Simulation summary

VMnAl2 (F-43m, no. 216) was studied in r²SCAN, where its E_f equals -0.3 eV/atom.
NaYbP2S6 (P-1) was studied in r²SCAN+D4, where its E_f equals -1.0 eV/atom.